Computed values

| Crystal | Space group | Theory | Spin splitting ΔE$_{VB}$ [meV] | Valence-band spin-splitting coefficient α [eV Å] | Conduction-band spin splitting Δ$_{c}$ [meV] | Spin-splitting coefficient α$_{CB}$ [eV Å] |
|---|---|---|---|---|---|---|
| Al1 H6 I3 N2 | #12 | r2SCAN with spin–orbit coupling | 0.00 | 0.00 | 0.00 | 0.00 |
| indium dibromide (InBr$_{2}$) | #52 | r2SCAN with spin–orbit coupling | 0.00 | 0.00 | 0.00 | 0.00 |
| Ba5 Bi2 O2 | #12 | r2SCAN with spin–orbit coupling | 0.00 | 0.00 | 0.00 | 0.00 |
| Cu2 I4 Sn1 | #12 | r2SCAN with spin–orbit coupling | 0.00 | 0.00 | 0.00 | 0.00 |
| Br7 K3 Sn2 | #139 | r2SCAN with spin–orbit coupling | 0.00 | 0.00 | 0.00 | 0.00 |
| C$_{8}$H$_{2}$Cl$_{2}$O$_{4}$Zn | #14 | r2SCAN with spin–orbit coupling | 0.00 | 0.00 | 0.00 | 0.00 |
| K1 Li1 N2 Ti1 | #12 | r2SCAN with spin–orbit coupling | 0.00 | 0.00 | 0.00 | 0.00 |
| SnSO4 | Pnma | r2SCAN with spin–orbit coupling | 0.00 | 0.00 | 0.00 | 0.00 |